{"compound": "Zr3GeO8", "space_group": "I-42m, #121", "system": "Gd atom occupying a Zr lattice site (Gd_Zr), position 2a, x/a = 0, y/b = 0, z/c = 0", "method": "r2SCAN with HSE06 band edges", "unpaired electron count excluding 4f shells at charge +1": 0.00, "unpaired electron count excluding 4f shells at charge 0": 1, "unpaired electron count excluding 4f shells at charge -1": 0.00}
{"compound": "ZnBr2", "space_group": "I4_1/acd, #142", "system": "Nd atom occupying a Zn lattice site (Nd_Zn)", "method": "r2SCAN+rVV10 with HSE06 band edges", "unpaired electron count excluding 4f shells at charge +1": 0.00, "unpaired electron count excluding 4f shells at charge 0": 1, "unpaired electron count excluding 4f shells at charge -1": 0.00}
{"compound": "BeCdSi2P4", "space_group": "I-4, #82", "system": "Dy atom occupying a Cd lattice site (Dy_Cd)", "method": "r2SCAN with HSE06 band edges", "unpaired electron count excluding 4f shells at charge +1": 0.00, "unpaired electron count excluding 4f shells at charge 0": 1}
{"compound": "parawollastonite (CaSiO3)", "space_group": "P21/c", "system": "Gd on Ca's site, site 4e at 0.03 0.12 0.25", "method": "r2SCAN with HSE06 band edges", "unpaired electron count excluding 4f shells at charge +1": 0.00, "unpaired electron count excluding 4f shells at charge 0": 1, "unpaired electron count excluding 4f shells at charge -1": 0.00}